Computed values

compound  symmetry  functional  volume [Å³ per atom]
Ag3NbS2TeSe  #8  DFT (r2SCAN)  29.3